First-principles data

With r2SCAN+rVV10, we obtain for NiPdTaTe3 (space group P21/m) an elastic constant (C46) of 13.4 GPa.
Calculations on Sc2CuAgSe4 (space group Cm) (at 3 GPa) with HSE06 yield a computed smallest direct gap of 1.724 eV.
With r²SCAN, we obtain for orthorhombic La3 O6 Zn1 (space group Cmc21, no. 36) a percent change of axes for 1 percent of volume (a) of 0.38, a percent change of axes for 1 percent of volume (b) of 0.34 and a percent change of axes for 1 percent of volume (c) of 0.27.
Calculations on tetragonal Nb1 P1 S6 (space group I41/acd, no. 142) with HSE06 yield a computed band gap of 1.3 eV.
With r2SCAN+rVV10, we obtain for tetragonal Cs2 K1 Nb1 Po4 (space group I-42m, no. 121) an energy above hull of 31 meV/atom, a cohesive energy of 3.12 eV/atom, a density of 5.59 g/cm³ and a formation energy with spin-orbit coupling of -0.670 eV/atom.
With r2SCAN+rVV10, we obtain for triclinic C21H15ClO2S (space group P-1, no. 2) a field gradient Vzz (S) of -20.0 ×10²¹ V/m², a field gradient's asymmetry (S) of 0.18, a quadrupole coupling size (S) of 33.5 MHz, a highest NQR line (S) of 16.8 MHz, a field gradient Vzz (Cl) of 34.8 ×10²¹ V/m² and a field gradient's asymmetry (Cl) of 0.06.
Calculations on orthorhombic Fe3 O4 (space group Imma, no. 74) with r2SCAN+U yield an electron density of states mass of 1.6 m_e, an effective density of conduction states at 300 K of 4.9e+19 per cm³, a distance to the next conduction band of its spin of 0.17 eV, a distance to the conduction bottom of the other spin of 0.77 eV, a hole mass of 2.9 m_e and a hole density of states mass of 2.6 m_e.
With r2SCAN+D3(BJ)-ATM, we obtain for the (110) surface of Pd2AuAg2In2 (space group C2/m) (11.3 Å film) a density of states within about 0.2 eV of the Fermi level of 0.339 states/eV per atom.
Calculations on monoclinic Cl6 Nb1 Rb1 (space group C2/c, no. 15) with r2SCAN+rVV10 yield a density of 3.05 g/cm³, an energy above competing phases of -42 meV/atom and a cohesive energy of 3.76 eV/atom.
Calculations on Va_S in orthorhombic ordered Sb2Se1.5S1.5 (space group Pmc21, no. 26) (Wyckoff position 2b at (0.5, 0.45, 0.27), most favourable chemical potential limit for the defect) with r2SCAN+rVV10 with HSE06 band edges (remark: further charges may be stable) yield a formation energy with Fermi level at valence band top (charge +2) of -0.91 eV, a formation energy with Fermi level at valence band top (charge +1) of 0.43 eV and a formation energy with Fermi level at valence band top (charge 0) of 1.12 eV.
Calculations on cubic Er1 Hg1 (space group Pm-3m, no. 221) with r²SCAN yield a states at the Fermi level of 0.61 per eV per atom.
With optB88-vdW, we obtain for rhombohedral Cu3 Mg2 Ni1 (space group R-3m, no. 166) a volume of 14 Å³/atom.
Calculations on rhombohedral Ga4 Ni1 Pt2 Sr1 (space group R-3m, no. 166) with r²SCAN yield a states at Fermi level with spin-orbit coupling of 0.32 per eV per atom.
Calculations on triclinic Ag1 Cu7 (space group P-1, no. 2) with r²SCAN yield a shear modulus of 49.0 GPa, a Young's modulus of 133 GPa, a Poisson ratio of 0.35, a density of 9.40 g/cm³, a hydrostatic bulk modulus of 152 GPa and a universal anisotropy index of 1.7.
Calculations on Ag2TiF7 (space group C2/c) with r²SCAN yield a mean Bader basin volume (Ag) of 17.0 Å³, a mean Bader basin volume (Ti) of 6.8 Å³ and a mean Bader basin volume (F) of 12.5 Å³.
With r²SCAN, we obtain for monoclinic Cr1 F1 O4 Y1 (space group C2/m, no. 12) an electronic permittivity of 3.29, an ionic permittivity of 5.10, a refractive index of 1.82, a birefringence of 0.065, a reflectance below the gap of 0.084 and an electronic polarisability of 10.8 Å³ per formula unit.
Calculations on the B_C-Va_Si complex in 4H-SiC (space group P63mc, no. 186) with HSE06 (remark: B_C–v_Si(0) can rearrange into a lower defect; B_C–v_Si(-1) can rearrange into a lower defect; B_C–v_Si can rearrange into a lower defect) yield a transition level above valence band (0/-1) of 1.07 eV and a transition level below conduction band (0/-1) of 2.07 eV.
With HSE06, we obtain for Li4CuNi3O8 (space group C2/m) a computed band gap of 1.9 eV.
Calculations on orthorhombic N2 Sc1 Zr2 (space group Immm, no. 71) with rSCAN yield a density of states within about 0.2 eV of the Fermi level of 0.534 states/eV per atom.
Calculations on Li_Hg in tetragonal ordered Mg0.25Hg0.25Zn0.5S (space group I-42m, no. 121) (growth conditions giving the lowest defect formation energy) with r2SCAN with HSE06 band edges (remark: further charges may be stable) yield a formation energy with Fermi level at valence band top (charge +1) of 1.31 eV, a formation energy with Fermi level at valence band top (charge 0) of 1.07 eV and a formation energy with Fermi level at valence band top (charge -1) of 1.46 eV.
With r²SCAN, we obtain for Sc3PtGaAl2Ge2 (space group Amm2) a formation energy of -0.9 eV/atom.
With r2SCAN+rVV10, we obtain for Pm-3m strontium titanate (100) deposited on R-3m cadmium cyanamide (01-12) a work of separation of 0.947 J/m², a shortest distance across of 2.22 Å and an interface dipole of 0.766 eV.
Calculations on Cs3Sc(AsO4)2 (space group P-3m1) with r²SCAN yield an electron effective mass of 0.70 m_e.
With r2SCAN+rVV10, we obtain for tetragonal Fr4 Se4 Zr1 (space group I-42m, no. 121) a computed band gap of 2.8 eV.
With r2SCAN+rVV10, we obtain for monoclinic C6H6Cl2KNO3S (space group P21/c, no. 14) a nearest neighbours (O–H) of 0.98 Å, a nearest neighbours (C–H) of 1.08 Å, a nearest neighbours (C–C) of 1.39 Å, a nearest neighbours (O–S) of 1.46 Å, a nearest neighbours (N–S) of 1.60 Å and a nearest neighbours (C–Cl) of 1.73 Å.
Calculations on rhombohedral Mg1 Mn1 Se2 (space group R-3m, no. 166) with r²SCAN yield an energy above hull of 37 meV/atom, a cohesive energy of 3.67 eV/atom and a density of 4.83 g/cm³.
With PET-MAD-S 1.6 (machine-learned potential), we obtain for monoclinic C2 Ta1 W2 (space group C2/m, no. 12) a volume of 12 Å³/atom.
With r²SCAN, we obtain for monoclinic B2 Ba2 O6 Zn1 (space group C2/m, no. 12) a distance to the next valence band of 0.10 eV.
With HISS+SOC, we obtain for hexagonal N1 Sb1 V2 (space group P63/mmc, no. 194) a density of states within about 0.2 eV of the Fermi level of 0.539 states/eV per atom.
Calculations on CaAg3Al (space group P63/mmc) with r²SCAN yield a field gradient Vzz (Ca) of -2.03 ×10²¹ V/m², a field gradient's asymmetry (Ca) of 0.00, a quadrupole coupling size (Ca) of 2.01 MHz, a highest NQR line (Ca) of 0.430 MHz, a field gradient Vzz (Ag) of -10.2 ×10²¹ V/m² and a field gradient's asymmetry (Ag) of 0.09.
With r²SCAN, we obtain for rhombohedral Ag1 F6 Re1 (space group R-3, no. 148) a magnetic moment of 0.2 μB/atom.
Calculations on mobile holes (h⁺) in alpha-Zn2V2O7 with HSE06 with spin–orbit coupling yield a Seebeck coefficient at 900 K (doping 1e+18 per cm³) of 753 μV/K, a Seebeck coefficient at 900 K (doping 1e+19 per cm³) of 555 μV/K, a Seebeck coefficient at 900 K (doping 1e+20 per cm³) of 356 μV/K and a Seebeck coefficient at 900 K (doping 1e+21 per cm³) of 160 μV/K.